{"compound": "BiTaO4", "space_group": "Pnc2", "method": "r2SCAN+D3(BJ)-ATM", "remark": "doubtful: it includes the strain energy of another functional's geometry", "heat of formation [eV per atom]": -2.39}